{"compound": "BeHg26S27", "space_group": "#216", "method": "HSEsol", "density [g/cm³]": 7.64, "energy above the lowest-energy combination of other phases [meV atom⁻¹]": 11}
{"compound": "B4Gd2Ir3Ru2", "space_group": "#69", "system": "Ir-193 Moessbauer spectrometry", "method": "r2SCAN meta-GGA", "average isomer shift relative to Ir metal [mm/s]": 0.87}
{"compound": "FeO8S2Tl", "space_group": "#148", "method": "HSE06 hybrid DFT", "largest magnitude of the magnetisation integrated over one Fe-centred atomic sphere [Bohr magnetons]": 4.12}
{"compound": "Ga4MnPt5", "space_group": "#123", "method": "r2SCAN meta-GGA", "density of states N(E) averaged over approximately EF ± 0.2 eV [states/eV per atom]": 0.300, "spin polarization near EF [%]": 0.04, "maximum site-projected spin moment [Bohr magnetons]": 4.124}
{"compound": "RhTa5W4", "space_group": "#123", "method": "r2SCAN meta-GGA", "volume-specific absorption cross-section σ_abs/V of a small sphere in H₂O (400–700 nm) [μm²/μm³]": 14, "volume-specific absorption cross-section σ_abs/V of a small sphere in H₂O (700–1350 nm) [μm²/μm³]": 3.7}
{"compound": "TiVRhGa", "space_group": "F-43m", "method": "r2SCAN meta-GGA", "opposite-spin valence band edge below the VBM [eV]": 0.69, "energy of the other spin channel's band edge above the conduction band minimum [eV]": 0.13}
{"compound": "LiAgGa2S4", "space_group": "I-4", "method": "r2SCAN meta-GGA", "calculated bandgap [eV]": 2.54}
{"compound": "AcCrO6U", "space_group": "#163", "method": "r2SCAN+U", "E_f [eV atom⁻¹]": -3.20}